Computed values

Within SOGGA, BaAu2Ga2 (I4/mmm, tetragonal) (remark: without LO-TO splitting) is found to have a highest zone-center phonon of 171 cm⁻¹.